Computed values

When monoclinic BaSr2Pb3Se4S2 (C2) is calculated with EV93, the calculated band gap Eg is 2.10 eV.

We ran DFT (PBEsol) on orthorhombic Zr3AlO (Cmcm) and found that its calculated band gap Eg is 0.00 eV.

We ran hybrid DFT (HSE06) on a tetragonal HfZr2Cu(110) slab (P4/mmm) (11.1 Å film) and found that its calculated band gap Eg is 0.00 eV.

We ran hybrid DFT (HSE06) on tetragonal AgCuCdSiTe4 (I-4) and found that its calculated band gap Eg is 1.43 eV.

We ran hybrid DFT (HSE06) on tetragonal CsLiMgS2 (I-4m2) and found that its calculated band gap Eg is 4.35 eV.

When orthorhombic ordered In0.5Ga0.5S0.5Se0.5 (Pmn21) is calculated with N12-SX, the calculated band gap Eg is 2.02 eV.

We ran hybrid DFT (HSE06) on monoclinic Lu2Mo4O15 (P21/c) and found that its calculated band gap Eg is 4.77 eV.

When orthorhombic K2Cu2Cl5 (Ima2) is calculated with hybrid DFT (HSE06), the calculated band gap Eg is 0.00 eV.

When monoclinic Sc2WO5 (P21/c) is calculated with DFT (r2SCAN), the calculated band gap Eg is 0.00 eV.

We ran hybrid DFT (HSE06) on tetragonal SrAl2Cl8 (I41/acd) and found that its calculated band gap Eg is 7.08 eV.

When Rb2Cu2HfS4 (C222) is calculated with DFT (r2SCAN), the calculated band gap Eg is 2.45 eV.

When monoclinic HfSnSe2Te2 (Cm) (on the lattice of HfTiSe2Te2) is calculated with MS-PBEl, the calculated band gap Eg is 0.00 eV.